Computed values

crystal & space group & case & theory & mean linear-response U [eV] & linear-response inter-site V averaged over the ligands [eV] & PBEsol+U+V d-orbital weight at the VBM [%] \\
\hline
Mg2MnO4V & Pmma & element: V & PBEsol+U+V & 5.95 & 0.77 & 55 \\